Computed values

## Cl₃EuIn [No. 63]
r²SCAN+rVV10 shifted to the HSE06 gap results
index of refraction along a at a wavelength of 589 nm: 2.03
real part of the refractive index for E ∥ b at 589 nm: 1.98
refractive index for 589 nm light polarised parallel to the c-axis: 1.96

## CrSnF4 [C2/c]
r²SCAN+U results
energy above the hull (EAH): 82 meV/atom
theoretical density: 4.72 g/cm3
formation energy per atom including spin-orbit coupling: -2.547 eV atom⁻¹

## AsSbSn [No. 156]
r²SCAN+rVV10 results
formation energy: 0.06 eV atom⁻¹

## F₆MgMn₄O₄ [No. 1]
r²SCAN+U results
magnetic ordering (Curie) temperature: 69 K
magnetic transition temperature from mean-field theory (MFT): 170 K
Curie-Weiss temperature θ_CW: -73 K

## AuCsKPb₃RbSn [No. 11]
r²SCAN+rVV10 results
theoretical density: 6.35 g/cm3
energy above the convex hull of competing phases: -4 meV/atom
cohesive energy E_c: 2.75 eV atom⁻¹

## Mn₄Pt₁₅Sn [No. 123]
r²SCAN results
calculated E_g^SOC: 0.00 eV

## Cu₂SbTe [No. 187]
PBEsol results
lowest zone-centre optic mode frequency (negative when imaginary): 94.30 cm-1
e-ph resistivity at room temperature (I ∥ ab): 12.04 uOhm cm
c-axis ρ_e-ph at room temperature: 10.26 uOhm cm
EPC constant λ: 0.522
electronic MFP λ_e (T = 300 K): 8.264 nm

## LaMo₄O₁₄Y₃ [No. 2]
r²SCAN+U results
elastic modulus c44: 89.6 GPa
elastic modulus c55: 86.2 GPa
elastic modulus c66: 95.3 GPa
elastic modulus c14: -4.5 GPa
elastic modulus c15: -6.2 GPa
elastic modulus c16: -1.4 GPa